## monoclinic Y₆CrGe (C2/m)
r²SCAN results
enthalpy of formation: -0.2 eV/atom